AlGa₂AuSc₃Ge₂ (Amm2) / r2SCAN+SOC / density of states within about 0.2 eV of the Fermi level 0.421 states/eV per atom
AuNaKFrTe₂ (P3m1) / PET-MAD-S 1.6 (machine-learned potential) / volume 36 Å³/atom